Calculations on a-Ge2Sb2Se5 with r²SCAN+rVV10 (remark: a learned potential made the glass) yield a mass per unit volume of 4.92 g/cm3.
Calculations on the (1 0 3) Ag2Na4O surface in I4/mmm with r2SCAN yield a surface energy of 0.31 J/m².